Calculated properties

compound, space group, theory, distance to the next valence band [eV]
ordered Mg0.5Hg0.5Se, C2/m, r2SCAN+rVV10, 0.15
orthorhombic antimony(III) selenide, -, r2SCAN+rVV10, 0.04
LiSr2InB4O10, P21/c, r2SCAN, 0.00
Ca7H12Cl2, P-6, r2SCAN, 0.00
ZnInAlSe4, I-4, r2SCAN+rVV10, 0.00
MgPH, C2, r2SCAN, 0.01
SrIn2SnCl6, R3, r2SCAN+rVV10, 0.10
PtSnO4, Cmmm, r2SCAN, 0.96
pyrochlore-type lanthanum zirconate, -, r2SCAN, 0.00
LiAcPuO6, P312, r2SCAN, 0.39
KNaAgCl3, P21/m, r2SCAN+rVV10, 0.08
ordered InBr0.6Cl0.4, C2/m, r2SCAN+rVV10, 0.48
BaY2Te4, Pnma, r2SCAN+rVV10, 0.13
Rb3HClF, P21/m, r2SCAN+rVV10, 0.00
indium oxyfluoride (InOF), P41212, r2SCAN, 0.26
CuAsF6, P-31c, r2SCAN, 0.00